r²SCAN run on Ir4Si4Sr3 in I-43m finished: exothermicity of the N2 uptake reaction = 4.37 eV per molecule, first-step gravimetric N2 capacity = 2.4 %